First-principles data

GaAl2B28 in P1 / DFT (r2SCAN) / 4s-projected electron count per Ga site in the occupied bands 1.1 / DOS-weighted average of E − E_F over occupied Ga 4s states -4.15 eV / 4p-projected electron count per Ga site in the occupied bands 1.1 / DOS-weighted average of E − E_F over occupied Ga 4p states -6.45 eV / 3p-projected electron count per Al site in the occupied bands 1.3 / DOS-weighted average of E − E_F over occupied Al 3p states -8.10 eV
AuSc3O6 in P-1 / hybrid DFT (HSE06) / net magnetic moment μ 0.00 μB per atom
ZrIrGe in Pnma / DFT (r2SCAN) / density 11.75 g/cm^3 / energy relative to competing phases -96 meV per atom / cohesive energy 6.53 eV atom⁻¹ / density of states at the Fermi level 0.58 per eV per atom
VCo2Pt6 in C2/m / DFT (r2SCAN) / average Bader volume of V 9.1 Å^3 / average Bader volume of Co 10.2 Å^3 / average Bader volume of Pt 16.4 Å^3